Within SevenNet-l3i5 (machine-learned potential), GeZrTi2O8 (P422) is found to have a volume of the unit cell of 122.4 Å³ and a number of atoms in the cell of 12.
Within PET-OMat-S (machine-learned potential), MgSnPBi (I212121, orthorhombic) is found to have a volume of the unit cell of 499.7 Å³ and a number of formula units Z of 4.